First-principles data

* BaAgAuTe2 in Cmme: r2SCAN+rVV10 pressure derivative of the band gap -82.1 meV/GPa, calculated derivative of the band gap with respect to ln V 3.41 eV, calculated slope of the minimum direct gap vs. ln(V/V0) 2.06 eV, bulk modulus of elasticity 41.6 GPa
* sodium titanium pyrophosphate (NaTiP2O7) in P21/c: r2SCAN+U pressure derivative of the band gap 7.3 meV/GPa, calculated derivative of the band gap with respect to ln V -0.47 eV, calculated slope of the minimum direct gap vs. ln(V/V0) -0.83 eV, relative change in magnetic moment per unit volumetric strain, (dM/M)/(dV/V) 0.01, bulk modulus of elasticity 65.2 GPa